Calculated properties

When Ir₄MnSr₂Ge₃ (space group #115) is calculated with DFT (r2SCAN), the enthalpy of formation is -0.64 eV/atom.